DFT results

We ran DFT (r2SCAN) on Co₆RhIr (space group P-6m2) and found that its bulk modulus B_0 is 241 GPa.

We ran hybrid DFT (HSE06) on an oxygen interstitial in melt-quenched amorphous InGaZnO (atomic ratio In:Ga:Zn:O = 14.3:14.3:14.3:57.1) (arithmetic mean over sites, Fermi level at E_V, with respect to molecular O₂) (remark: this method failed its lab check; a learned potential made the glass) and found that its formation energy in charge state +1 is 0.11 eV, its formation energy in charge state 0 is 1.16 eV, its formation energy in charge state -1 is 3.23 eV and its formation energy in charge state -2 is 4.63 eV.

When N on O's site in NaTa3O8 (space group Ibam) (site 16k at 0.19 0.36 0.3, in the growth that favours it most) is calculated with r2SCAN with HSE06 band edges (remark: further charges may be stable), the defect formation energy with E_F halfway between the VBM and CBM is 2.21 eV.

We ran DFT (r2SCAN) on Co₃ZnAl₄ (space group P4/mmm) and found that its CIELAB lightness is 78, its redness (a*) is -4, its colour coordinate b* is 5 and its colour coordinate C* (CIELAB) is 6.

When Y₂Ni₂Ge (space group C2/c) is calculated with DFT (r2SCAN), the bulk modulus B_0 is 103 GPa.

When CrPt₆Al (space group P4/mmm) is calculated with DFT (r2SCAN), the main component V_zz of the EFG tensor at Cr is -0.63 ×10²¹ V/m², the η_Q(Cr) is 0.00, the magnitude of the Cr quadrupole coupling constant is 2.30 MHz, the highest ν_NQR(Cr) is 1.15 MHz, the main component V_zz of the EFG tensor at Al is -0.19 ×10²¹ V/m² and the η_Q(Al) is 0.00.

We ran DFT (r2SCAN) on Mg3CdO4 (space group Cmmm) (at 15 GPa) and found that its wavenumber of the lowest-lying optical phonon at the Brillouin zone centre (negative if imaginary) is 172.2 cm^-1, its lattice thermal conductivity (κ_xx + κ_yy + κ_zz)/3 at room temperature is 17.36 W m⁻¹ K⁻¹ and its orientation-averaged phonon thermal conductivity at room temperature for isotopically pure material is 18.30 W m⁻¹ K⁻¹.

We ran DFT (r2SCAN) on the (100) surface of Zn₈GeSi₇Sb₁₆ (space group I-4) and found that its specific surface energy is 0.62 J m⁻².

When PtAu₂Al₆ (space group Immm) is calculated with DFT (r2SCAN), the Pt 5d orbital occupancy per atom is 9.0, the normalized first moment of the occupied Pt 5d projected density of states about E_F is -4.52 eV, the Au 5d orbital occupancy per atom is 9.5, the normalized first moment of the occupied Au 5d projected density of states about E_F is -6.20 eV, the Al 3p orbital occupancy per atom is 2.1 and the normalized first moment of the occupied Al 3p projected density of states about E_F is -3.78 eV.

We ran r2SCAN with HSE06 band edges on Cl on O's site in beta-Li3PO4 (space group Pmn21) (site 4b at 0.21 0.69 0.4, in the growth that favours it most) and found that its defect formation energy with E_F halfway between the VBM and CBM is 2.38 eV.

We ran DFT (r2SCAN) on Ti₂PdAu (space group P4/mmm) and found that its plasma energy is 4.83 eV, its rms band velocity at the Fermi level is 4.18 ×10⁵ m/s, its bulk resistivity × electron mean free path is 9.24 ×10⁻¹⁶ Ω m², its lowest Drude plasma frequency is 4.72 eV, its maximum plasma frequency is 5.06 eV and its ρλ product along the best axis is 9.17 ×10⁻¹⁶ Ω m².

We ran r2SCAN with HSE06 band edges on hafnium at the aluminum position in Al₇BN₈ (space group Cm) (4b site (0.34, 0.24, 0.17), under growth conditions most favorable to the defect) and found that its formation energy in the +1 charge state with the Fermi level at the valence band maximum is -1.62 eV, its formation energy in the 0 charge state with the Fermi level at the valence band maximum is 2.24 eV, its formation energy in the -1 charge state with the Fermi level at the valence band maximum is 6.52 eV, its formation energy in the -2 charge state with the Fermi level at the valence band maximum is 11.84 eV and its formation energy in the -3 charge state with the Fermi level at the valence band maximum is 16.91 eV.